DFT results

## RbHgGeSe3 (C2/m)
r2SCAN+rVV10 results
quadrupole coupling size (Ge): 32.3 MHz
highest NQR line (Ge): 5.32 MHz

## In2Co3Mg (P4/mmm)
r2SCAN results
mean Bader charge (Mg): 1.57 e
mean Bader charge (Co): -0.63 e
mean Bader charge (In): 0.15 e